Computed values

Q: What does DFT-PBE give for rock-salt SnTe (space group Fm-3m)?
A: The volume of the unit cell (Z = 4) is 267.5 Å³.

Q: What does DFT-r2SCAN give for HgCdZnMgSe₄ (space group I4̄)?
A: The cell volume V is 427.6 Å³ and the number of formula units Z is 2.

Task: estimate the vdW-DF2 result for trigonal Se (space group P3121).
Answer: unit-cell volume 93.51 Å³ and number of atoms in the cell 3

Task: estimate the DFT-r2SCAN result for enargite-type copper(I) tetrathiophosphate.
Answer: unit cell volume 274.2 Å³ and number of atoms in the cell 16

Q: What does DFT-PBEsol give for Mg2SSe (space group Pmn21)?
A: The unit-cell volume is 194.1 Å³, the number of atoms in the cell is 8 and the volume per atom is 24.26 Å³.

Task: estimate the MACE-MPA-0 (machine-learned potential) result for AgCs₂Br (space group R3m).
Answer: conventional cell volume (hexagonal axes, Z = 3) 645.7 Å³

Q: What does SevenNet-0 (machine-learned potential) give for Ta4VB6 (space group P2/m)?
A: The unit cell volume (11 atoms) is 114.9 Å³.

Task: estimate the DFT-r2SCAN result for YSc2O4 (space group Cmcm).
Answer: volume of the unit cell (28 atoms) 331.8 Å³ and volume per atom 11.85 Å³

Task: estimate the DFT-PBE result for NaCuAlS3 (space group Imm2).
Answer: volume of the unit cell 218.8 Å³ and number of atoms in the cell 12

Task: estimate the rev-vdW-DF2 result for trigonal tellurium (space group P3₂21).
Answer: conventional cell volume (3 atoms) 100.5 Å³

Q: What does DFT-HSE06 give for aluminium (space group P6/mmm)?
A: The cell volume (3 atoms) is 50.85 Å³ and the volume per atom is 16.95 Å³.

Task: estimate the DFT (LDA) result for Ga₂Ni₃IrMn₂ (space group P4̄m2).
Answer: unit cell volume 93.81 Å³ and number of formula units Z 1

Q: What does r²SCAN+rVV10 give for Li2SrThCl8 (space group P2/m)?
A: The volume of the conventional unit cell (12 atoms) is 323.9 Å³ and the volume per atom is 26.99 Å³.

Task: estimate the PBE+D3(BJ) result for BaSiN₂ (space group P3m1).
Answer: cell volume V 62.70 Å³ and number of formula units Z 1

Task: estimate the DFT-r2SCAN result for IrRh₂ (space group Cmcm).
Answer: conventional cell volume 166.3 Å³ and number of formula units Z 4

Q: What does r²SCAN+rVV10 give for MgZr(PO4)2·4H2O (space group P-1)?
A: The cell volume V (Z = 2) is 458.9 Å³ and the volume per atom is 9.560 Å³.